Q: What does r2SCAN give for Mn2ZnC (space group R3m)?
A: The states at the Fermi level per eV per atom of its element (Mn 3d) is 0.42, the states at the Fermi level per eV per atom of its element (Zn 3d) is 0.010 and the states at the Fermi level per eV per atom of its element (C 2p) is 0.083.

Task: estimate the r2SCAN result for Y4Rh7Sn6 (space group Im-3m, No. 229).
Answer: states at the Fermi level per eV per atom of its element (Y 4d) 0.57, states at the Fermi level per eV per atom of its element (Rh 4d) 0.44, states at the Fermi level per eV per atom of its element (Sn 5s) 0.031 and states at the Fermi level per eV per atom of its element (Sn 5p) 0.32

Q: What does r2SCAN give for Ta2NbWCo2 (space group Fmm2, No. 42)?
A: The states at the Fermi level per eV per atom of its element (Ta 5d) is 0.74, the states at the Fermi level per eV per atom of its element (Nb 4d) is 0.72, the states at the Fermi level per eV per atom of its element (W 5d) is 0.72 and the states at the Fermi level per eV per atom of its element (Co 3d) is 0.50.

Task: estimate the r2SCAN result for Y2Co5Zn5 (space group Pmmm, No. 47).
Answer: states at the Fermi level per eV per atom of its element (Y 4d) 0.69, states at the Fermi level per eV per atom of its element (Co 3d) 0.57 and states at the Fermi level per eV per atom of its element (Zn 3d) 0.013

Q: What does r2SCAN give for Y3Mg2 (space group R-3c, No. 167)?
A: The states at the Fermi level per eV per atom of its element (Y 4d) is 1.31.

Q: What does r2SCAN give for YMn6In6 (space group Imm2, No. 44)?
A: The states at the Fermi level per eV per atom of its element (Y 4d) is 0.62, the states at the Fermi level per eV per atom of its element (Mn 3d) is 0.76, the states at the Fermi level per eV per atom of its element (In 5s) is 0.052 and the states at the Fermi level per eV per atom of its element (In 5p) is 0.27.

Task: estimate the r2SCAN result for Gd5Ru2 (space group C2/c, No. 15).
Answer: states at the Fermi level per eV per atom of its element (Gd 5d) 0.71, states at the Fermi level per eV per atom of its element (Gd 4f) 0.019 and states at the Fermi level per eV per atom of its element (Ru 4d) 0.36

Q: What does r2SCAN give for Ba2BiCuO6 (space group I4/mmm)?
A: The states at the Fermi level per eV per atom of its element (Ba 5d) is 0.002, the states at the Fermi level per eV per atom of its element (Bi 6s) is 0.008, the states at the Fermi level per eV per atom of its element (Bi 6p) is 0.001, the states at the Fermi level per eV per atom of its element (Cu 3d) is 0.039 and the states at the Fermi level per eV per atom of its element (O 2p) is 0.082.

Q: What does r2SCAN give for NbWMo2 (space group Fm-3m, No. 225)?
A: The states at the Fermi level per eV per atom of its element (Nb 4d) is 0.26, the states at the Fermi level per eV per atom of its element (W 5d) is 0.36 and the states at the Fermi level per eV per atom of its element (Mo 4d) is 0.50.

Q: What does r2SCAN give for Ca6Ag5Au (space group Cmmm, No. 65)?
A: The states at the Fermi level per eV per atom of its element (Ca 3d) is 0.86, the states at the Fermi level per eV per atom of its element (Ag 4d) is 0.032 and the states at the Fermi level per eV per atom of its element (Au 5d) is 0.049.

Task: estimate the r2SCAN result for LaPd6Au6 (space group Immm, No. 71).
Answer: states at the Fermi level per eV per atom of its element (La 5d) 0.29, states at the Fermi level per eV per atom of its element (La 4f) 0.057, states at the Fermi level per eV per atom of its element (Pd 4d) 0.52 and states at the Fermi level per eV per atom of its element (Au 5d) 0.098

Task: estimate the r2SCAN result for Sc5GeSb2 (space group Pnma, No. 62).
Answer: states at the Fermi level per eV per atom of its element (Sc 3d) 1.08, states at the Fermi level per eV per atom of its element (Ge 4s) 0.007, states at the Fermi level per eV per atom of its element (Ge 4p) 0.091, states at the Fermi level per eV per atom of its element (Sb 5s) 0.004 and states at the Fermi level per eV per atom of its element (Sb 5p) 0.065

Task: estimate the r2SCAN result for Pd8In2P (space group P4/mmm, No. 123).
Answer: states at the Fermi level per eV per atom of its element (Pd 4d) 0.17, states at the Fermi level per eV per atom of its element (In 5s) 0.12, states at the Fermi level per eV per atom of its element (In 5p) 0.15 and states at the Fermi level per eV per atom of its element (P 3p) 0.25

Q: What does r2SCAN+rVV10 give for Ag3RuBr6Cl2 (space group C2/m, No. 12)?
A: The states at the Fermi level per eV per atom of its element (Ag 4d) is 0.42, the states at the Fermi level per eV per atom of its element (Ru 4d) is 0.84, the states at the Fermi level per eV per atom of its element (Br 4p) is 0.26 and the states at the Fermi level per eV per atom of its element (Cl 3p) is 0.47.

Q: What does r2SCAN give for ScIr2Al (space group P4/mmm)?
A: The states at the Fermi level per eV per atom of its element (Sc 3d) is 0.061, the states at the Fermi level per eV per atom of its element (Ir 5d) is 0.30 and the states at the Fermi level per eV per atom of its element (Al 3p) is 0.071.

Q: What does r2SCAN give for Ti4MoCo3 (space group P4/mmm, No. 123)?
A: The states at the Fermi level per eV per atom of its element (Ti 3d) is 0.67, the states at the Fermi level per eV per atom of its element (Mo 4d) is 1.02 and the states at the Fermi level per eV per atom of its element (Co 3d) is 0.21.

Task: estimate the r2SCAN result for La6IrPd5 (space group Immm, No. 71).
Answer: states at the Fermi level per eV per atom of its element (La 5d) 0.83, states at the Fermi level per eV per atom of its element (La 4f) 0.093, states at the Fermi level per eV per atom of its element (Ir 5d) 0.25 and states at the Fermi level per eV per atom of its element (Pd 4d) 0.16

Q: What does r2SCAN give for RuRhPdPt (space group P4mm, No. 99)?
A: The states at the Fermi level per eV per atom of its element (Ru 4d) is 1.07, the states at the Fermi level per eV per atom of its element (Rh 4d) is 0.95, the states at the Fermi level per eV per atom of its element (Pd 4d) is 0.79 and the states at the Fermi level per eV per atom of its element (Pt 5d) is 0.58.

Q: What does r2SCAN give for TiMn2Pt9 (space group P4/mmm)?
A: The states at the Fermi level per eV per atom of its element (Ti 3d) is 0.56, the states at the Fermi level per eV per atom of its element (Mn 3d) is 0.24 and the states at the Fermi level per eV per atom of its element (Pt 5d) is 0.81.

Task: estimate the r2SCAN+rVV10 result for BiAlSe2 (space group C2/c).
Answer: states at the Fermi level per eV per atom of its element (Bi 6s) 0.021, states at the Fermi level per eV per atom of its element (Bi 6p) 0.37, states at the Fermi level per eV per atom of its element (Al 3p) 0.006 and states at the Fermi level per eV per atom of its element (Se 4p) 0.017

Task: estimate the r2SCAN result for Pt3CuAg2 (space group P-3m1, No. 164).
Answer: states at the Fermi level per eV per atom of its element (Pt 5d) 0.52, states at the Fermi level per eV per atom of its element (Cu 3d) 0.14 and states at the Fermi level per eV per atom of its element (Ag 4d) 0.036

Q: What does r2SCAN give for Pd5In2Sb (space group I4/mmm, No. 139)?
A: The states at the Fermi level per eV per atom of its element (Pd 4d) is 0.31, the states at the Fermi level per eV per atom of its element (In 5s) is 0.092, the states at the Fermi level per eV per atom of its element (In 5p) is 0.29, the states at the Fermi level per eV per atom of its element (Sb 5s) is 0.14 and the states at the Fermi level per eV per atom of its element (Sb 5p) is 0.57.

Q: What does r2SCAN give for Ca3Mg2In2 (space group Immm, No. 71)?
A: The states at the Fermi level per eV per atom of its element (Ca 3d) is 0.40, the states at the Fermi level per eV per atom of its element (In 5s) is 0.023 and the states at the Fermi level per eV per atom of its element (In 5p) is 0.46.

Q: What does r2SCAN give for Zr2CoH5 (space group P4/ncc)?
A: The states at the Fermi level per eV per atom of its element (Zr 4d) is 0.51, the states at the Fermi level per eV per atom of its element (Co 3d) is 0.51 and the states at the Fermi level per eV per atom of its element (H 1s) is 0.008.

Task: estimate the r2SCAN result for SnGe3 (space group P-4m2).
Answer: states at the Fermi level per eV per atom of its element (Sn 5s) 0.00, states at the Fermi level per eV per atom of its element (Sn 5p) 0.020, states at the Fermi level per eV per atom of its element (Ge 4s) 0.005 and states at the Fermi level per eV per atom of its element (Ge 4p) 0.019

Task: estimate the r2SCAN result for Y8Co (space group P-62m).
Answer: states at the Fermi level per eV per atom of its element (Y 4d) 0.62 and states at the Fermi level per eV per atom of its element (Co 3d) 0.33

Q: What does r2SCAN give for La4Rh7Bi6 (space group Im-3m, No. 229)?
A: The states at the Fermi level per eV per atom of its element (La 5d) is 0.47, the states at the Fermi level per eV per atom of its element (La 4f) is 0.037, the states at the Fermi level per eV per atom of its element (Rh 4d) is 0.81, the states at the Fermi level per eV per atom of its element (Bi 6s) is 0.041 and the states at the Fermi level per eV per atom of its element (Bi 6p) is 0.34.

Task: estimate the r2SCAN result for YRhPtSi2 (space group I-4m2, No. 119).
Answer: states at the Fermi level per eV per atom of its element (Y 4d) 0.63, states at the Fermi level per eV per atom of its element (Rh 4d) 0.63, states at the Fermi level per eV per atom of its element (Pt 5d) 0.35 and states at the Fermi level per eV per atom of its element (Si 3p) 0.29

Task: estimate the r2SCAN result for Sc6FeCu5 (space group Immm, No. 71).
Answer: states at the Fermi level per eV per atom of its element (Sc 3d) 0.83, states at the Fermi level per eV per atom of its element (Fe 3d) 0.79 and states at the Fermi level per eV per atom of its element (Cu 3d) 0.13

Q: What does r2SCAN give for Ba4O3F (space group Pm-3m, No. 221)?
A: The states at the Fermi level per eV per atom of its element (Ba 5d) is 0.44, the states at the Fermi level per eV per atom of its element (O 2p) is 0.020 and the states at the Fermi level per eV per atom of its element (F 2p) is 0.009.

Task: estimate the r2SCAN result for La4GaC (space group Cmc21).
Answer: states at the Fermi level per eV per atom of its element (La 5d) 0.73, states at the Fermi level per eV per atom of its element (La 4f) 0.082, states at the Fermi level per eV per atom of its element (Ga 4s) 0.047, states at the Fermi level per eV per atom of its element (Ga 4p) 0.21 and states at the Fermi level per eV per atom of its element (C 2p) 0.17

Task: estimate the r2SCAN result for CaLaZn2 (space group Fm-3m, No. 225).
Answer: states at the Fermi level per eV per atom of its element (Ca 3d) 0.47, states at the Fermi level per eV per atom of its element (La 5d) 1.13, states at the Fermi level per eV per atom of its element (La 4f) 0.19 and states at the Fermi level per eV per atom of its element (Zn 3d) 0.009